DFT results

At the HSE06 hybrid DFT level, Te at the Ga position in indium-gallium-zinc-oxygen glass (14.3 at.% In, 14.3 at.% Ga, 14.3 at.% Zn and 57.1 at.% O) (remark: this method missed its lab check; a learned potential made the glass) shows a σ[ε_vert(+2→+1) − E_VBM] over sites of 0.20 eV.
According to HSE06 hybrid DFT, an Ag interstitial in yttrium-oxygen glass (40 at.% Y and 60 at.% O) (remark: this method missed its lab check; a learned potential made the glass) has a σ[ε_vert(+3→+2) − E_VBM] over sites of 1.04 eV, a σ[ε_vert(+2→+1) − E_VBM] over sites of 0.14 eV, a σ[ε_vert(0→+1) − E_VBM] over sites of 0.39 eV, a σ[ε_vert(0→-1) − E_VBM] over sites of 0.36 eV and a σ[ε_vert(-1→0) − E_VBM] over sites of 0.39 eV.